DFT results

formula, symmetry, method, remark, Pugh's ratio B/G, longitudinal sound velocity [km s⁻¹], transverse wave speed cT [km s⁻¹], vm [km s⁻¹], θD [K], minimum phonon thermal conductivity [W/(m·K)]
La2YSn7, Cmmm, DFT-r2SCAN, "metallic, and in good metals electrons carry most of the heat", 1.92, 3.75, 2.08, 2.31, 226, 0.47
Sc3TaRh4, P4/mmm, DFT-r2SCAN, "metallic, and in good metals electrons carry most of the heat", 2.69, 4.81, 2.40, 2.69, 315, 0.83